Simulation summary

Within CCSD(T) embedded in RPA+, O diffusing interstitially in ordered zinc-blende SiGe (neutral charge state) (remark: The final single points moved r2SCAN's barrier by -0.16 eV, so it depends on the k-points, or on which electronic state a run finds; HSE06's own value at that k-point differs by 0.45 eV from that with the cell's usual sampling, so the defect's levels disperse or its state differs; The program warned of gap_may_close; The region's orbitals weren't clearly set apart from the rest in both structures, so the two regions may not be alike; The program warned of embedding_orbital_count_uncertain and gap_may_close) is found to have a barrier to long-range migration in 3D of 2.15 eV.

Migration of the Mg vacancy in MgO (2- charge state) was studied in RPA+ on r²SCAN's orbitals (remark: not checked against measurements), where its migration energy for a nearest-neighbour jump of 2.97 Å equals 2.07 eV.

Si diffusing interstitially in GaSb (2+ charge state) was studied in r²SCAN, where its E_mig for 3D diffusion equals 1.35 eV.

Within r²SCAN, diffusion of the Ge_In-V_In complex in bixbyite In₂O₃ (Ia3̄) (2- charge state) is found to have an E_mig for 3D diffusion of 2.25 eV and a highest transition-state energy among solute hops of 2.25 eV.

Within r²SCAN, Ru diffusing interstitially in ZnSe (neutral charge state, unpaired electrons: 2) (remark: this method missed its lab check) is found to have a barrier to long-range migration in 3D of 0.83 eV.

Ga diffusing interstitially in ZnO (3+ charge state) was studied in RPA+ on r²SCAN's orbitals (remark: In r2SCAN a form with the displaced host atom further from the guest, or the host further rearranged, lies up to 0.3 eV below the lowest compact form; this method missed its lab check), where its hopping barrier within the (0 0 1) plane equals 1.49 eV.

Within r²SCAN, Co migration by the interstitial mechanism in SiC (4H, charge +1, unpaired electrons: 2) (remark: this method missed its lab check) is found to have a hopping barrier within the (0 0 1) plane of 1.98 eV.

Migration of the O vacancy in θ-Al₂O₃ (2+ charge state) was studied in r²SCAN (remark: not checked against measurements), where its migration energy for a nearest-neighbour jump of 2.54 Å equals 1.87 eV.

Within HSE06, Ge diffusing interstitially in zinc-blende BN (2+ charge state) (remark: this method missed its lab check) is found to have a barrier to long-range migration in 3D of 4.95 eV.

As diffusing interstitially in Ge (neutral charge state, unpaired electrons: 1) was studied in r²SCAN, where its barrier to long-range migration in 3D equals 0.09 eV.

Within HSE06 on a learned potential's paths, migration of the Mg vacancy in clinoenstatite (MgSiO₃) (P2₁/c) (ion charge: 2, path: the easiest) is found to have an activation barrier for hopping of 1.23 eV.

Ni migration by the interstitial mechanism in LaAlO3 (rhombohedral, charge +1, unpaired electrons: 1) was studied in r²SCAN (remark: this method missed its lab check), where its barrier to long-range migration in 3D equals 2.03 eV.